| formula | space group | system | theory | remark | theoretical band gap [eV] | measured |
|---|---|---|---|---|---|---|
| Ca2CuFeO3S | P4/nmm, tetragonal | - | HSE | - | 2.55 | - |
| C26H46Si2 | P-1, triclinic | - | HSE | - | 6.25 | - |
| fluorite-type Al2Au | - | (001)-plane biaxial strain: +2.4% | MN12-SX | - | 0.00 | unstrained Al2Au (Fm-3m): band gap 0 eV (a metal, no gap) |
| Pm2Rb3Se6Tm | C2/m, monoclinic | - | HSE | 4f levels left out | 2.67 | - |
| Cu5Mg | P-62m, hexagonal | - | HSEsol | - | 0.00 | - |
| S4ScY2 | I4/mmm, tetragonal | - | r²SCAN | - | 0.00 | - |
| AsBa4BrS2 | P2/m, monoclinic | - | HSE | - | 0.97 | - |
| CdMnSSe | Pmm2, orthorhombic | NM calculation | HSE | - | 0.00 | - |
| Mg4SiTe6 | Cc, monoclinic | - | HSE | - | 1.37 | - |
| F4MgSr | P21/c, monoclinic | - | r²SCAN | - | 7.68 | - |
| As2Co2O8Pb | R-3, rhombohedral | - | HSE | - | 3.86 | - |
| PtSrZn11 | C2/m, monoclinic | - | r²SCAN | - | 0.00 | - |
| Al2Br8Cd | Pc, monoclinic | - | HSE | - | 4.41 | - |
| Mo2P3 | P-6m2, hexagonal | (0001)-plane biaxial strain: +0.75% | HISS | - | 0.00 | - |
| Ce2N4PrTb | P2/m, monoclinic | - | r²SCAN | 4f levels left out | 0.00 | - |
| kyanite (Al2SiO5) | P-1 | +1.5% uniaxial strain along [010] | GW (G0W0@HSE06) | - | 9.13 | unstrained Al2SiO5 (kyanite, P-1): band gap 9.4 eV (300 K, normal-incidence specular reflectance) |